| compound | space group | method | average volume per atom [Å3/atom] |
|---|---|---|---|
| PdPt5Ge3 | Amm2, No. 38 | r2SCAN meta-GGA | 15.4 |